Calculated properties

NbLa₂KO₆ (space group R3, #146)
functional: DD-PBE0
strong-absorption onset (α = 10 μm⁻¹): 6.111 eV
power reflection coefficient at 589 nm: 10.35 %
refractive index n (λ = 589 nm): 1.948
extinction coefficient k at 589 nm: 0.000
refractive index n (λ = 193 nm): 2.714
extinction coefficient k at 193 nm: 0.449

MgBeGe2P4 (space group C2)
functional: GW (G₀W₀@r²SCAN)
strong-absorption onset (α = 10 μm⁻¹): 2.919 eV
power reflection coefficient at 589 nm: 28.12 %
refractive index n (λ = 589 nm): 3.258
extinction coefficient k at 589 nm: 0.002
refractive index n (λ = 193 nm): 2.062
extinction coefficient k at 193 nm: 2.819

CaBeO₂ (space group I4̄2d, #122), ε_biax = +1.5% in the (001) plane, all other strains zero
functional: DD-PBE0
strong-absorption onset (α = 10 μm⁻¹): 8.055 eV
power reflection coefficient at 589 nm: 7.466 %
refractive index n (λ = 589 nm): 1.752
extinction coefficient k at 589 nm: 0.000
refractive index n (λ = 193 nm): 1.977
extinction coefficient k at 193 nm: 0.000

Ag2CdSiS2Se2 (space group C2), -0.8% biaxial strain in the (001) plane
functional: hybrid DFT (HSE06)
strong-absorption onset (α = 10 μm⁻¹): 3.398 eV
power reflection coefficient at 589 nm: 19.52 %
refractive index n (λ = 589 nm): 2.577
extinction coefficient k at 589 nm: 0.111
refractive index n (λ = 193 nm): 2.243
extinction coefficient k at 193 nm: 1.459

TiMgF₆ (space group P3̄1c, #163)
functional: DFT (r2SCAN)
strong-absorption onset (α = 10 μm⁻¹): 5.375 eV
power reflection coefficient at 589 nm: 5.521 %
refractive index n (λ = 589 nm): 1.614
extinction coefficient k at 589 nm: 0.000
refractive index n (λ = 193 nm): 1.362
extinction coefficient k at 193 nm: 1.014

MgTe (space group F4̄3m, #216), uniaxial [111] strain of -4.5%, laterally clamped
functional: revPBE0
strong-absorption onset (α = 10 μm⁻¹): 5.061 eV
power reflection coefficient at 589 nm: 14.80 %
refractive index n (λ = 589 nm): 2.250
extinction coefficient k at 589 nm: 0.000
refractive index n (λ = 193 nm): 2.494
extinction coefficient k at 193 nm: 2.707

SnHf₂S₄Se₂ (space group P3m1, #156), biaxial ε∥ = +1.5%, (0001) plane
functional: r²SCANh
strong-absorption onset (α = 10 μm⁻¹): 2.670 eV
power reflection coefficient at 589 nm: 26.54 %
refractive index n (λ = 589 nm): 3.125
extinction coefficient k at 589 nm: 0.002
refractive index n (λ = 193 nm): 2.485
extinction coefficient k at 193 nm: 1.703

Ge₂Mg₂SeS₂Te (space group Cm, #8)
functional: hybrid DFT (HSE06)
strong-absorption onset (α = 10 μm⁻¹): 2.205 eV
power reflection coefficient at 589 nm: 40.05 %
refractive index n (λ = 589 nm): 4.438
extinction coefficient k at 589 nm: 0.208
refractive index n (λ = 193 nm): 1.855
extinction coefficient k at 193 nm: 2.085